DFT results

r²SCAN+rVV10 run on GeP (Fm-3m) finished: magnetic moment = 0.00 μB per formula unit